Computed values

| formula | symmetry | case | method | remark | E$_{form}$ at the VBM (q = +1) [eV] | E$_{form}$ at the VBM (q = 0) [eV] |
|---|---|---|---|---|---|---|
| BaYCuSe$_{3}$ | #63 | La-for-Ba substitution, under the most favorable growth conditions for the defect | r2SCAN+rVV10 with HSE06 band edges | further charges may be stable | -0.71 | 1.03 |